r2SCAN+U gives the tetragonal Cs2V5O13 (110) surface [I4mm] (terminated by O over O, a half layer of Cs, V and 2 O, from the bulk band edges) a surface ionization energy of 5.89 eV.

DFT-HSE06 gives the rhombohedral In6IrO12 (21-34) surface [R-3] (terminated by O over In6IrO10, from the bulk band edges) a surface ionization energy of 7.17 eV.

DFT-HSE06 gives the hexagonal WMo2Se6 (0001) surface [P-6m2] (terminated by Se over Mo, Se and Se, from the bulk band edges) a surface ionization energy of 5.32 eV.

DFT-r2SCAN gives the orthorhombic ordered Cs0.75Na0.25Pb (110) surface [Cmcm] (terminated by 2 Cs over Pb, from the bulk band edges) a surface ionization energy of 2.25 eV.

DFT-HSE06 gives the (100) surface of Ba3GeO5 [I4/mcm] (ending in Ba over 2 O, from the bulk band edges) a surface ionization energy of 2.61 eV.

MS1 predicts that the (0001) surface of hexagonal LaH3O3 [P63/m] (5.7 Å film) has a surface ionization energy of 5.55 eV.

r2SCAN+U gives the (0001) surface of CsV(SO4)2 [P-3] (ending in half a plane of Cs over O, from the bulk band edges) a surface ionization energy of 4.10 eV.

DFT-r2SCAN gives the monoclinic Ca2MgMoO6 (010) surface [P21/c] (terminated by O over O, from the bulk band edges) a surface ionization energy of 7.22 eV.